DFT results

formula; symmetry; theory; volume-normalized absorption cross section of a small nanosphere in water (400–700 nm) [μm²/μm³]; volume-normalized absorption cross section of a small nanosphere in water (700–1350 nm) [μm²/μm³]
SrMg11Pt; C2/m; r²SCAN; 15; 2.8
CaLaRh2Al4; Amm2; r²SCAN; 20; 6.1
Sc2ZrCo; Pnma; r²SCAN; 14; 4.4
CaY3Si8; P-4m2; r²SCAN; 17; 5.2
Y2Ir5Ga4; Fmmm; r²SCAN; 18; 4.9
Zn2AlTe4; P-42m; r2SCAN+rVV10; 1.6; 17
Sr2Pd2Cu15; R-3m; r²SCAN; 21; 4.5
La2Ni5Ga3; Ibam; r²SCAN; 19; 4.6
Sc4Pd5Zn; P4/mmm; r²SCAN; 29; 6.6
Mg6GaBi; Amm2; r²SCAN; 7.3; 1.9
CaLa3P4; Pm-3m; r2SCAN+rVV10; 13; 12
ordered Pd3In0.25Ga0.75; P4/mmm; r²SCAN; 14; 4.6